First-principles data

With DFT-r2SCAN, we obtain for Sr3Mn2WO9 (space group P-3m1) a density of states at the Fermi level with spin-orbit coupling of 0.03 per eV per atom.